DFT results

Ba2IrO4 (I4/mmm, No. 139) by DFT (r2SCAN) -> volume of the conventional unit cell (14 atoms) 214.8 Å³
antiperovskite Sr3PbO (Pm-3m, No. 221) by DFT (PBEsol) -> cell volume (Z = 1) 134.6 Å³
LiCl (F-43m) by DFT (PBE) -> unit cell volume 167.8 Å³, number of atoms in the cell 8
LaRhB (P2_1/c, No. 14) by DFT (r2SCAN) -> cell volume V 228.1 Å³, number of formula units Z 4
La2Ni2O5 (C2/c, No. 15) by hybrid DFT (HSE06) -> conventional cell volume 457.6 Å³, number of atoms in the cell 36, volume per atom 12.71 Å³
CoPdP (P4/nmm, No. 129) by DFT (r2SCAN) -> unit cell volume 74.46 Å³, number of formula units Z 2, volume per atom 12.41 Å³
Na3Mg3Hf7TaN14 (R3, No. 146) by DFT (r2SCAN) -> unit cell volume (hexagonal axes) 964.3 Å³, number of atoms in the cell 84
Pb2TiO5 (Pbam, No. 55) by r²SCAN+rVV10 -> cell volume V 450.9 Å³, number of atoms in the cell 32, volume per atom 14.09 Å³